Computed values

crystal & space group & functional & result \\
\hline
Ba4AsNI2 & P2/m & r2SCAN+rVV10 & unit cell volume 291.0 Å³; number of atoms in the cell 8 \\
CsSbBr6 & F-43m & r2SCAN+rVV10 & cell volume (Z = 4) 1217 Å³; volume per atom 38.04 Å³ \\